Simulation summary

According to r²SCAN, the (131) surface plane of CaCuGe3 in Cmmm (remark: on (131), N next to Ca, H to Ge) has a r2SCAN final-state (FS) energy of NH3 split into neighbouring adsorbates of -0.10 eV.